Formula & Space group & Method & Bulk modulus [GPa] \\
\hline
Na₄Ga₃Ge₃O₁₂I sodalite & - & DFT (r2SCAN) & 58 \\
Ag₄SnSb & #99 & MACE-MPA-0 (machine-learned potential) & 59 \\
Ba₂Pd₆AgSi & #12 & DFT (r2SCAN) & 74 \\
Mg₂Rh₃Zn & #65 & DFT (r2SCAN) & 146 \\